Simulation summary

At the DFT (r2SCAN) level, CaZnGe [P63/mmc] shows a volume of the conventional unit cell of 263.0 Å³ and a number of formula units Z of 4. At the WC level, BaCsI3 [Pnma, no. 62] shows a volume of the conventional unit cell (Z = 4) of 966.3 Å³.